DFT results

Within rigid-ion Morse (force field), orthorhombic Ba₃Ti₂SnO₉ (space group Cmmm) is found to have a volume of the unit cell (30 atoms) of 396.6 Å³.
Within r²SCAN+rVV10, 2H-NbSe₂ (space group P6₃/mmc) is found to have a volume of the unit cell (6 atoms) of 134.0 Å³ and a volume per atom of 22.33 Å³.